Within r²SCAN, Sr2Mg (I4/mmm, #139) is found to have a Re ε_r at 633 nm wavelength of -7.0 and an ε″(633 nm) of 6.0.
Cu3RuS4 (I-42m) was studied in r²SCAN, where its Re ε_r at 633 nm wavelength equals -11 and its ε″(633 nm) equals 18.
Within r²SCAN, ThIn (Pbcm) is found to have a Re ε_r at 633 nm wavelength of -5.2 and an ε″(633 nm) of 28.
Mg3AgBi (P21/m, #11) was studied in r²SCAN, where its Re ε_r at 633 nm wavelength equals -5.4 and its ε″(633 nm) equals 24.
YScAs (I4/mmm, #139) was studied in r²SCAN, where its Re ε_r at 633 nm wavelength equals 2.7 and its ε″(633 nm) equals 10.
HfMnZn4 (F-43m, #216) was studied in r²SCAN, where its Re ε_r at 633 nm wavelength equals -4.9 and its ε″(633 nm) equals 19.
Ta4Mo3Rh (Pmmm) was studied in r²SCAN, where its Re ε_r at 633 nm wavelength equals -2.6 and its ε″(633 nm) equals 37.
Within r²SCAN, Ba2Pd6CuP (R-3m, #166) is found to have a Re ε_r at 633 nm wavelength of 1.3 and an ε″(633 nm) of 12.
Within r²SCAN, Ni5Si2P3 (Pbca, #61) is found to have a Re ε_r at 633 nm wavelength of 0.20 and an ε″(633 nm) of 22.
Within r²SCAN, Y6GeP2Se3 (C2/m, #12) is found to have a Re ε_r at 633 nm wavelength of 5.0 and an ε″(633 nm) of 6.4.
Li2AgIn (F-43m, #216) was studied in r²SCAN, where its Re ε_r at 633 nm wavelength equals -13 and its ε″(633 nm) equals 2.2.
Within r²SCAN, Hf2InC MAX phase (P63/mmc, #194) is found to have a Re ε_r at 633 nm wavelength of 4.0 and an ε″(633 nm) of 17.
YCuAl3 (I4mm, #107) was studied in r²SCAN, where its Re ε_r at 633 nm wavelength equals 0.38 and its ε″(633 nm) equals 28.
Ca2CoZnN (P4/mmm) was studied in r²SCAN, where its Re ε_r at 633 nm wavelength equals -3.0 and its ε″(633 nm) equals 9.3.
Within r²SCAN, ZrCu2Zn3 (P6/mmm, #191) is found to have a Re ε_r at 633 nm wavelength of -6.8 and an ε″(633 nm) of 14.
Within r²SCAN, Ba2Cu6GaAl (R-3m) is found to have a Re ε_r at 633 nm wavelength of -10 and an ε″(633 nm) of 13.